crystal & symmetry & system & experiment & functional & remark & result \\
\hline
Br3Cs6FH2 & #12 & - & - & r2SCAN+rVV10 shifted to the HSE06 gap & - & refractive index at 589 nm (along b) 1.67; refractive index at 589 nm (at 50° from a) 1.67; refractive index at 589 nm (at 35° from c) 1.69 \\
kappa-AlCCo3(110) surface & #221 & half a plane of Co termination above CoAlC & - & DFT (r2SCAN) & - & moment within spheres of topmost atoms (Co) 1.66 μB \\
Ag2CdSiTe4 & I-4 & temperature: 300 & - & Boltzmann equation in r2SCAN & - & mean lattice thermal conductivity at 300 K by the Boltzmann equation in r2SCAN 1.02 W/(m K); lattice thermal conductivity in its worst direction at 300 K by the Boltzmann equation in r2SCAN 1.02 W/(m K); ratio of the best direction's lattice thermal conductivity to the worst's at 300 K by the Boltzmann equation in r2SCAN 1.01; mean width of the phonons, as a share of their frequency, at 300 K by the Boltzmann equation in r2SCAN 4.94 %; share of the lattice thermal conductivity that is tunnelling between modes at 300 K by the Boltzmann equation in r2SCAN 9.00 % \\
zinc-blende AlAs & - & Vac_Al-H_i associate & - & hybrid DFT (HSE06) & v_Al–H_i can rearrange into a lower defect; another spin is within 0.1 eV & net spin moment (charge 0) 2 μB \\
Al3As2Ga2P3 & #160 & ε_biax = -1% in the (0001) plane & - & DFT (PBEsol) & without LO-TO splitting & highest zone-center phonon 450 cm⁻¹ \\
F6TiZn & #148 & point defect Al_Ti & - & DD-RSH-CAM & further charges may be stable & transition level above valence band (+1/0) 3.23 eV; transition level below conduction band (+1/0) 7.52 eV; transition level above valence band (0/-1) 4.00 eV; transition level below conduction band (0/-1) 6.74 eV \\
alpha-CdIn2Se4 & - & - & density 5.54 g/cm³ (tetragonal pseudocubic) & r2SCAN+rVV10 & - & density 5.45 g/cm³; energy above competing phases -22 meV/atom; cohesive energy 3.19 eV/atom \\
Ba2InAsS5 & Cmc21 & - & - & r2SCAN+rVV10 & - & electrons per atom (filled shells, Ba 5p) 6.0; band centre from the valence band top (filled shells, Ba 5p) -12.06 eV; electrons per atom (filled shells, As 4s) 1.9; band centre from the valence band top (filled shells, As 4s) -9.74 eV; electrons per atom (filled shells, As 4p) 2.6; electrons per atom (filled shells, In 5s) 0.9 \\
CoSi2Zr2 & #12 & uniaxially strained by -1.5% along [001] & - & DFT (r2SCAN) & - & volume 15.8 Å³ per atom \\
Na5US5 & C2/m & - & - & DFT (r2SCAN) & - & magnetic moment 0.00 μB per atom \\
ZnF2·4H2O & #29 & - & ZnF2(H2O)4 (phase not stated): refractive index 1.46 (at 589 nm, least principal value) & r2SCAN+rVV10 shifted to the HSE06 gap & - & refractive index at 589 nm (along a) 1.47; refractive index at 589 nm (along b) 1.45; refractive index at 589 nm (along c) 1.46 \\
Ca10N4SSe3 & #1 & - & - & vdW-DF3-opt2 & - & formation energy -1.46 eV per atom \\
Au2PuSi2 & #139 & - & - & DFT (r2SCAN) & - & largest spin moment within a sphere 5.13 μB \\
Ag5Sr2Zn12 & #166 & - & - & DFT (r2SCAN) & - & nearest neighbours (Ag–Zn) 2.63 Å; nearest neighbours (Zn–Zn) 2.65 Å; nearest neighbours (Ag–Ag) 2.74 Å; nearest neighbours (Sr–Ag) 3.20 Å \\
InAlSe2 & C2/c & - & - & DFT (PBEsol) & without LO-TO splitting & highest zone-center phonon 405 cm⁻¹ \\
BaCu4O17P4V & #90 & - & - & r2SCAN+U & - & field gradient Vzz (P) 2.05 ×10²¹ V/m²; field gradient's asymmetry (P) 0.35 \\
C12H12F8I2N2 & P21/c & - & - & r2SCAN+rVV10 & - & nearest neighbours (C–H) 1.09 Å; nearest neighbours (C–N) 1.15 Å; nearest neighbours (C–F) 1.35 Å; nearest neighbours (C–I) 2.16 Å \\
AgAu5Sb & #123 & ε_biax = -4.5% in the (100) plane, all other strains zero & - & hybrid DFT (HSE06) & - & theoretical band gap 0.00 eV \\
beta-Sn & I41/amd & -3.6% uniaxial strain along [100] & - & GFN1-xTB (tight binding) & doubtful & energy relative to the unstrained cell -140.4 meV/atom; uniaxial stress, positive in tension 6.758 GPa \\
GeTeSe & P1 & - & - & r2SCAN+rVV10 shifted to the HSE06 gap & - & theoretical onset above band gap 0.08 eV; onset of direct absorption at 10 per μm 1.02 eV; direct absorption at 589 nm 21 per μm; efficiency of an ideal solar cell 0.5 μm thick by direct absorption 21.9 % \\
Pd5RhTi2 & #55 & - & - & DFT (r2SCAN) & - & absorption of a small sphere in water (400 to 700 nm) 7.7 μm²/μm³; absorption of a small sphere in water (700 to 1350 nm) 1.9 μm²/μm³ \\
GaMg3N(210) surface & #221 & - & - & DFT (r2SCAN) & - & surface energy 1.16 J/m² \\
In2RhRu & #123 & - & - & DFT (r2SCAN) & - & volume 16.4 Å³ per atom \\
MgZnF4 & Pnc2 & - & - & DFT (r2SCAN) & - & formation energy -3.21 eV per atom \\